Simulation summary

Crystal, Space group, Case, Functional, Result
Na3SeF, Pm-3m, -, HSE06, calculated Eg (direct) 3.45 eV; calculated fundamental gap including spin–orbit effects 3.24 eV
Ba2AsSe3Br, Pnma, H interstitial, r2SCAN+rVV10 with HSE06 band edges, unpaired electron count at charge +1 0.00; unpaired electron count at charge 0 1; unpaired electron count at charge -1 0.00
Y4AuSeS2, P2/m, -, r2SCAN, single-crystal elastic constant C44 58.7 GPa; single-crystal elastic constant C55 56.4 GPa; single-crystal elastic constant C66 41.7 GPa; single-crystal elastic constant C15 -19.0 GPa; single-crystal elastic constant C25 25.9 GPa; single-crystal elastic constant C35 -2.6 GPa
LaZrAs2, R-3m, -, PBEsol, B0 98 GPa